First-principles data

Q: What does r²SCAN+U give for LuCu4Al7O16 [No. 10]?
A: The density is 5.27 g/cm^3 and the ΔE vs. competing phases is 108 meV/atom.

Task: estimate the vdW-DF2 result for SrPbSO6 [P312] (on the lattice of CaPbSO6) (remark: without LO-TO splitting).
Answer: maximum zone-center phonon frequency (no LO-TO splitting) 664 cm-1